| compound | symmetry | functional | remark | result |
|---|---|---|---|---|
| Rb3Au3P2 | R-3m | r2SCAN+rVV10 | - | unit cell volume (hexagonal axes, Z = 3) 678.5 Å³ |
| Cs2TlInSb2 | C2/c | r2SCAN+rVV10 | - | unit cell volume (Z = 4) 966.0 Å³ |
| Hf6CN5 | P-3m1 | PET-OMat-S (machine-learned potential) | - | unit cell volume 141.7 Å³; number of formula units Z 1; volume per atom 11.81 Å³ |
| MgNi2Ti2O8 | Cmce | PBE+U | - | unit cell volume (52 atoms) 584.0 Å³; volume per atom 11.23 Å³ |
| Sc3Zr3Si2P4S24Cl | P1 | r2SCAN+rVV10 | - | unit cell volume 853.2 Å³; number of atoms in the cell 37; volume per atom 23.06 Å³ |
| Ru3Mo4 | I4/mmm | MACE-MPA-0 (machine-learned potential) | doubtful: it relaxed to a cell whose proportions differ from the given one's by over 8% | unit cell volume (14 atoms) 209.3 Å³ |
| TiRu4AlSi2 | P4/mmm | r2SCAN meta-GGA | - | unit cell volume 103.4 Å³; number of atoms in the cell 8 |
| Mg3CuAl3Ge2 | P-62m | MS-PBEl | - | unit cell volume (9 atoms) 158.1 Å³ |
| Be2ZnCdO4 | Pm | MACE-MPA-0 (machine-learned potential) | - | unit cell volume 81.33 Å³; number of formula units Z 1 |
| RuPtGaAl | F-43m | revTPSS | - | unit cell volume 218.5 Å³; number of atoms in the cell 16; volume per atom 13.66 Å³ |
| NaAgI6 | P-1 | HSE06 hybrid DFT | - | unit cell volume 372.9 Å³; number of formula units Z 1; volume per atom 46.61 Å³ |
| Pb2GeSiP4 | I-4 | DFT (PBEsol) | - | unit cell volume 357.7 Å³; number of atoms in the cell 16; volume per atom 22.36 Å³ |
| CrSnNbO6 | P42nm | r2SCAN meta-GGA | - | unit cell volume (18 atoms) 202.9 Å³ |
| fcc Ti | - | SCAN | - | unit cell volume (4 atoms) 68.66 Å³ |
| In4Pd6SnPb | C2/m | r2SCAN meta-GGA | - | unit cell volume (24 atoms) 435.8 Å³; volume per atom 18.16 Å³ |
| Nb6CoRh | Pm-3 | r2SCAN meta-GGA | - | unit cell volume (Z = 1) 133.0 Å³; volume per atom 16.62 Å³ |